Sc2PtAs in Cmcm, (010) slab / the study of adsorption in HSE06 (starting from r²SCAN's structures) / HSE06 adsorption energy of O: 0.18 eV